Calculated properties

LiAgV2O4F4 [No. 13] | HSE06+D3 | total spin moment per formula unit: 0.00 μB
CsOsBr6 [No. 166] | N12-SX (remark: another spin order may be lower) | magnetic moment: 3.00 μB/formula unit
Sr2RuMnO6 [No. 127] | GGA-PBEsol (remark: another spin order may be lower) | net magnetic moment: 4.22 μB/formula unit
Li2CaNpSe4 [No. 10] | r²SCAN | total magnetic moment: 0.00 μB per formula unit
LiBe3AlS5 [P21] | r²SCAN | total magnetization per formula unit: 0.00 μ_B
Nb2TiVO8 [Cmmm] | r²SCAN (remark: another spin order may be lower) | net moment per formula unit: 2.85 μB
Sr4O3 [No. 166] | r²SCAN | net moment: 0.00 μB/formula unit
TaMo2 [No. 139] | r²SCAN | total magnetic moment: 0.00 μB/formula unit
Cr3P [Pm-3n] | GGA-PBE | total magnetic moment: 0.00 μB/formula unit
HfSn [P213] | r²SCAN | net magnetic moment: 0.00 μB/formula unit
MgMnMo2O8 [No. 3] | HSE (remark: another spin order may be lower) | total magnetization per formula unit: 5.00 μ_B
Fe2Ge3 [No. 116] | HSE | total spin moment: 0.06 μB/formula unit